First-principles data

Formula & Symmetry & Method & Remark & Result \\
\hline
silicon & - & MACE-MPA-0 (machine-learned potential) & - & conventional cell volume (8 atoms) 163.4 Å³ \\
orthorhombic Ru2SiY & Cmcm & r2SCAN meta-GGA & - & conventional cell volume 284.6 Å³; number of atoms in the cell 16 \\
CdCl2-type cobalt chloride & - & vdW-DF-cx & - & conventional cell volume (hexagonal axes, Z = 3) 178.9 Å³; volume per atom 19.88 Å³ \\
rhombohedral CdSnTe4Zn2 & R3m & r²SCAN+rVV10 & - & conventional cell volume (hexagonal axes, 48 atoms) 1480 Å³ \\
HfMoInN & P-3m1 & mBEEF & - & conventional cell volume (Z = 2) 124.0 Å³ \\
SrCoSn2O6 & C2/c & PBE+U & - & conventional cell volume 550.8 Å³; number of atoms in the cell 40; volume per atom 13.77 Å³ \\
monoclinic GeSi2 & P2/m & GFN1-xTB (tight binding) & - & conventional cell volume (Z = 4) 272.5 Å³ \\
trigonal BaCoO6Si & P312 & r2SCAN meta-GGA & not the ground state & conventional cell volume 115.8 Å³; number of formula units Z 1; volume per atom 12.87 Å³ \\
trigonal KP2Pb2Rb & P3m1 & PET-MAD-S 1.6 (machine-learned potential) & - & conventional cell volume (6 atoms) 192.9 Å³ \\
tetragonal Ge2Ru2Th & I4/mmm & r2SCAN meta-GGA & - & conventional cell volume (10 atoms) 182.2 Å³ \\
monoclinic AsBePSn & Cc & DFT (PBEsol) & - & conventional cell volume (Z = 4) 330.6 Å³ \\
cubic F6PtSr & Fm-3m & r2SCAN meta-GGA & - & conventional cell volume 653.3 Å³; number of formula units Z 4 \\
orthorhombic Mn6P5Zr3 & Pmmn & r2SCAN meta-GGA & - & conventional cell volume 395.1 Å³; number of formula units Z 2 \\
wurtzite germanium carbide & P63mc & r²SCAN+D3(BJ) & - & conventional cell volume (4 atoms) 47.36 Å³ \\
monoclinic lithium hafnate & C2/m & r2SCAN meta-GGA & - & conventional cell volume 243.1 Å³; number of formula units Z 4 \\
orthorhombic AsCuZr3 & Cmcm & r2SCAN meta-GGA & doubtful: it relaxed to a cell whose proportions differ from the given one's by over 8% & conventional cell volume (Z = 4) 411.5 Å³ \\
tetragonal OPbSnSr2 & P4/mmm & DFT (PBEsol) & - & conventional cell volume 128.2 Å³; number of formula units Z 1 \\
trigonal Al3Ga5Se5Te3 & P3m1 & DFT-LDA & - & conventional cell volume (16 atoms) 410.3 Å³; volume per atom 25.64 Å³ \\
CrSeI & Pmmn & r²SCAN+rVV10 & - & conventional cell volume (6 atoms) 164.5 Å³ \\
hexagonal Mg2S3Zn & P63/mcm & SCAN & - & conventional cell volume 222.4 Å³; number of atoms in the cell 12; volume per atom 18.54 Å³ \\
orthorhombic OOsSn & Pmn21 & DFT (PBEsol) & - & conventional cell volume 93.85 Å³; number of formula units Z 2; volume per atom 15.64 Å³ \\
orthorhombic Al8CoCuPtRh & Cmmm & DFT (PBEsol) & - & conventional cell volume 392.0 Å³; number of atoms in the cell 24 \\
orthorhombic Mn2NbTa3 & Fmm2 & DFT (PBEsol) & - & conventional cell volume 372.6 Å³; number of formula units Z 4; volume per atom 15.53 Å³ \\
rhombohedral B8Ce15N25 & R-3c & HSEsol & - & conventional cell volume (hexagonal axes) 3580 Å³; number of atoms in the cell 288; volume per atom 12.43 Å³ \\